DFT results

Q: What does r²SCAN with HSE06 band edges give for an Ag atom occupying a Cu lattice site in cuprite (cuprous oxide) (at the allowed chemical potentials that minimize its formation energy)?
A: The formation energy with Fermi level at valence band top (charge 0) is 0.52 eV.